[r2SCAN] HfFeRhSn in F-43m: Fe–Sn nearest-neighbor distance = 2.76 Å, Hf–Fe nearest-neighbor distance = 2.76 Å, Hf–Rh nearest-neighbor distance = 2.76 Å
[r²SCAN with HSE06 band edges] Er5Si3/AlN (0001) interface (remark: this method failed its lab check; 4f levels left out): Schottky barrier height for electrons = 2.24 eV, Schottky barrier height for holes = 3.37 eV
[r²SCAN+rVV10] Ca5Al2Bi6 in No. 55: minimum plasma frequency over all directions = 0.95 eV, largest principal plasma frequency = 2.20 eV, ωp,a = 2.20 eV, plasma energy along the b direction = 0.95 eV, c-axis plasma energy ħω_p = 1.90 eV, root mean square Fermi velocity = 4.44 10⁵ m/s
[r²SCAN+rVV10] Ac2NI2Cl in No. 72, at 600 kelvin: cubic-to-harmonic force ratio in percent at classical thermal displacements = 22, 4ph percentage of the scattering rate of heat-carrying modes = 13, Wigner coherence term as a percentage of total κL = 17
[PET-OMat-S (machine-learned potential)] KAlSbH in R3m: lowest zone-center optical phonon frequency (negative if imaginary) = 76.85 cm^-1
[r2SCAN] YNiAl in No. 62: small-sphere absorption in water over the 400–700 nm range = 18 μm²/μm³, small-sphere absorption in water over the 700–1350 nm range = 4.7 μm²/μm³
[PBE0] catangasite (Ca3Ga3TaSi2O14): calculated E_gap = 6.63 eV
[r2SCAN] BaAu2Al2 in I4/mmm: N_5d(EF) of Ba in states/(eV·Ba atom) = 0.79, N_5d(EF) of Au in states/(eV·Au atom) = 0.11, N_3p(EF) of Al in states/(eV·Al atom) = 0.74
[r2SCAN] Ca6Mg23 in No. 225: small-sphere absorption in water over the 400–700 nm range = 14 μm²/μm³, small-sphere absorption in water over the 700–1350 nm range = 2.6 μm²/μm³
[r²SCAN+rVV10] HfVS4 in No. 12: modulus of rigidity = 25.2 GPa, Young's modulus (Y) = 62.4 GPa, Poisson's ratio σ = 0.24, ρ = 4.92 g/cm^3, modulus of hydrostatic compression = 31.4 GPa, universal anisotropy factor AU = 3.5
[HSE06] Co3Ga2Ge in Cmmm: formation energy per atom = -0.11 eV/atom
[r²SCAN+U] Cu2ZnMn3O8 in No. 212: V/N = 10.3 A^3/atom